Simulation summary

[r²SCAN+U] F3 Fe2 Mo2 O5 (No. 38): unit-cell volume (Z = 2) = 283.2 Å³, volume per atom = 11.80 Å³
[LDA] ordered Ta0.5Nb0.5C (No. 25): unit cell volume = 44.52 Å³, number of atoms in the cell = 4